Simulation summary

Y3Se4 in #12 / r2SCAN+rVV10 / real dielectric function ε1(633 nm) 3.6 / dielectric loss factor ε″ at 633 nm wavelength 0.75
CaNiGeSi2 in #107 / DFT-r2SCAN / real dielectric function ε1(633 nm) 4.1 / dielectric loss factor ε″ at 633 nm wavelength 19
Y6Ni2Pd in #71 / DFT-r2SCAN / real dielectric function ε1(633 nm) -3.2 / dielectric loss factor ε″ at 633 nm wavelength 21
LaIr2Sn2 in #11 / DFT-r2SCAN / real dielectric function ε1(633 nm) -3.7 / dielectric loss factor ε″ at 633 nm wavelength 15
Zr4CuInN2 in #187 / DFT-r2SCAN / real dielectric function ε1(633 nm) 0.06 / dielectric loss factor ε″ at 633 nm wavelength 17
TaPtGa in #194 / DFT-r2SCAN / real dielectric function ε1(633 nm) -1.1 / dielectric loss factor ε″ at 633 nm wavelength 16
CaCu2Zn10 in #69 / DFT-r2SCAN / real dielectric function ε1(633 nm) -16 / dielectric loss factor ε″ at 633 nm wavelength 22
BiIn4SnSe8 in R3m / r2SCAN+rVV10 / real dielectric function ε1(633 nm) 8.5 / dielectric loss factor ε″ at 633 nm wavelength 2.7
Hf15Zr in #187 / DFT-r2SCAN / real dielectric function ε1(633 nm) 6.1 / dielectric loss factor ε″ at 633 nm wavelength 27
Mg5AgAu4 in #123 / DFT-r2SCAN / real dielectric function ε1(633 nm) -29 / dielectric loss factor ε″ at 633 nm wavelength 15
TiPd7Cu4 in P-3m1 / DFT-r2SCAN / real dielectric function ε1(633 nm) -11 / dielectric loss factor ε″ at 633 nm wavelength 29
Y4AsPS2 in #10 / DFT-r2SCAN / real dielectric function ε1(633 nm) 1.9 / dielectric loss factor ε″ at 633 nm wavelength 0.76
HfRhIrPt in #47 / DFT-r2SCAN / real dielectric function ε1(633 nm) 3.1 / dielectric loss factor ε″ at 633 nm wavelength 19
HfNiCuAl in #186 / DFT-r2SCAN / real dielectric function ε1(633 nm) 12 / dielectric loss factor ε″ at 633 nm wavelength 15
Ca5B3N6 in #229 / DFT-r2SCAN / real dielectric function ε1(633 nm) 3.1 / dielectric loss factor ε″ at 633 nm wavelength 0.51
TiCr5 in #65 / DFT-r2SCAN / real dielectric function ε1(633 nm) 5.9 / dielectric loss factor ε″ at 633 nm wavelength 27